First-principles data

We ran r²SCAN on orthorhombic Y2BaO4 (Cmcm) and found that its phonon contribution to the entropy (T = 50 K) is 12.6 J/(mol K), its phonon contribution to the entropy (T = 100 K) is 44.1 J/(mol K), its phonon contribution to the entropy (T = 200 K) is 112.0 J/(mol K), its phonon contribution to the entropy (T = 298 K) is 167.3 J/(mol K), its phonon contribution to the entropy (T = 600 K) is 278.6 J/(mol K) and its phonon contribution to the entropy (T = 1000 K) is 365.4 J/(mol K). When monoclinic CoMg5 (C2/m) is calculated with r²SCAN, the distance to the convex hull is 88 meV per atom, the cohesion energy is 2.12 eV atom⁻¹, the DOS(EF) is 0.39 per eV per atom, the γ_band is 5.46 mJ/(mol K²) and the density ρ is 2.54 g/cm³. We ran PET-OMAD-S (machine-learned potential) on rock-salt HfC (Fm-3m) and found that its mean linear expansion coefficient α at 300 K is 6.678 ppm/°C, its Grüneisen γ(300 K) is 1.751, its molar heat capacity at constant pressure and 300 K is 38.76 J/(mol K) and its third-law entropy at 298.15 K is 41.58 J/(mol K). Measurements on it find a linear thermal expansion coefficient of 6.6 10⁻⁶/K (B1 (NaCl), MC_x), a heat capacity of 38.2 J/(mol K) and a standard entropy of 41.21 J/(mol K) (298 K). When trigonal CrW2Si2C5 (P3m1) is calculated with PBEsol+DMFT, the Sommerfeld parameter γ is 16.68 mJ/(mol K²). When orthorhombic Au6TiSc5 (Immm) is calculated with r²SCAN, the distance to the convex hull is 37 meV per atom, the cohesion energy is 4.55 eV atom⁻¹, the DOS(EF) is 0.68 per eV per atom, the γ_band is 19.1 mJ/(mol K²), the density ρ is 10.56 g/cm³ and the ΔEf with SOC is -0.807 eV atom⁻¹. When tetragonal Pt12ZrHf3 (P4/mmm) is calculated with r²SCAN, the distance to the convex hull is 7 meV per atom, the cohesion energy is 6.94 eV atom⁻¹, the DOS(EF) is 0.05 per eV per atom, the γ_band is 1.9 mJ/(mol K²), the density ρ is 19.1 g/cm³ and the ΔEf with SOC is -1.109 eV atom⁻¹. We ran PBEsol+DMFT on rock-salt NbC (Fm-3m) (+0.75% uniaxial strain along [111]) and found that its Sommerfeld parameter γ is 1.774 mJ/(mol K²). Measurements on unstrained NbC (Fm-3m) find a Sommerfeld coefficient of 2.6 mJ/(mol K²) (low-temperature specific heat). We ran r²SCAN on orthorhombic Ni3Sr2N2 (Cmce) and found that its cohesion energy is 4.41 eV atom⁻¹, its DOS(EF) is 0.37 per eV per atom, its γ_band is 6.16 mJ/(mol K²) and its density ρ is 5.19 g/cm³. When hexagonal RuMn3Ti2 (P63/mmc) is calculated with r²SCAN, the cohesion energy is 4.45 eV atom⁻¹, the DOS(EF) is 0.52 per eV per atom, the γ_band is 7.38 mJ/(mol K²) and the density ρ is 7.08 g/cm³. We ran PBEsol+DMFT on rhombohedral Ga2NiBa (R-3m) and found that its Sommerfeld parameter γ is 6.956 mJ/(mol K²). We ran r²SCAN on Ag3Sb4F24 (I-43d) and found that its distance to the convex hull is 0.0 meV per atom, its cohesion energy is 3.53 eV atom⁻¹, its DOS(EF) is 0.38 per eV per atom, its γ_band is 27.9 mJ/(mol K²), its density ρ is 4.47 g/cm³ and its ΔEf with SOC is -2.234 eV atom⁻¹. When trigonal Ga2Ir2MgCa (P-3m1) is calculated with r²SCAN, the cohesion energy is 4.54 eV atom⁻¹, the DOS(EF) is 0.31 per eV per atom, the γ_band is 4.38 mJ/(mol K²), the density ρ is 8.92 g/cm³ and the ΔEf with SOC is -0.567 eV atom⁻¹. We ran r2SCAN+rVV10 on Tc2O3Cl4 (C2/m) and found that its distance to the convex hull is 0.0 meV per atom, its cohesion energy is 4.26 eV atom⁻¹, its DOS(EF) is 0.11 per eV per atom, its γ_band is 2.34 mJ/(mol K²) and its density ρ is 3.52 g/cm³. When cubic AlCo7 (Fm-3m) (+1.5% biaxial strain in the (001) plane) is calculated with PBEsol+DMFT, the Sommerfeld parameter γ is 70.896 mJ/(mol K²). When rhombohedral Ti2CdSi (R-3m) is calculated with PBEsol+DMFT, the Sommerfeld parameter γ is 7.540 mJ/(mol K²). We ran r²SCAN on monoclinic Ni2Ba5 (C2/c) and found that its distance to the convex hull is 121 meV per atom, its cohesion energy is 2.67 eV atom⁻¹, its DOS(EF) is 0.78 per eV per atom, its γ_band is 12.88 mJ/(mol K²) and its density ρ is 4.64 g/cm³. When TiRh2Al3 (P4/mmm) is calculated with r²SCAN, the distance to the convex hull is 46 meV per atom, the cohesion energy is 5.30 eV atom⁻¹, the DOS(EF) is 0.29 per eV per atom, the γ_band is 4.08 mJ/(mol K²) and the density ρ is 6.51 g/cm³. We ran r²SCAN on fcc Ir (Fm-3m) and found that its heat capacity Cp at 300 K is 24.9 J/(mol K), its specific heat (300 K) is 0.130 J/g·K and its Cel is 0.7 J/(mol K). Experiment gives it a heat capacity of 25.6 J/(mol K) (293 K). When monoclinic Ta2TiTe6 (C2/m) is calculated with r2SCAN+rVV10, the distance to the convex hull is 30 meV per atom, the cohesion energy is 4.60 eV atom⁻¹, the DOS(EF) is 0.61 per eV per atom, the γ_band is 12.87 mJ/(mol K²), the density ρ is 7.81 g/cm³ and the ΔEf with SOC is -0.529 eV atom⁻¹. When orthorhombic NiZrAs (Pnma) is calculated with r²SCAN, the distance to the convex hull is 2 meV per atom, the cohesion energy is 5.36 eV atom⁻¹, the DOS(EF) is 0.45 per eV per atom, the γ_band is 3.15 mJ/(mol K²) and the density ρ is 8.13 g/cm³. When ScFeSi (I4/mmm) is calculated with r²SCAN, the distance to the convex hull is 39 meV per atom, the cohesion energy is 5.02 eV atom⁻¹, the DOS(EF) is 0.62 per eV per atom, the γ_band is 4.41 mJ/(mol K²) and the density ρ is 4.51 g/cm³. When monoclinic V4Th2SrBaO12 (Pm) is calculated with r2SCAN+U, quasi-harmonic to first order, at constant pressure, with the electrons' part, if any, the constant-pressure heat capacity Cp at 300 K calculated with r2SCAN+U is 404 J/(mol K). We ran PBEsol+DMFT on orthorhombic Al2CoY (Cmcm) and found that its Sommerfeld parameter γ is 9.156 mJ/(mol K²). We ran r²SCAN on orthorhombic CdNi4P3 (Imm2) and found that its distance to the convex hull is 3 meV per atom, its cohesion energy is 4.17 eV atom⁻¹, its DOS(EF) is 0.41 per eV per atom, its γ_band is 7.76 mJ/(mol K²) and its density ρ is 7.08 g/cm³.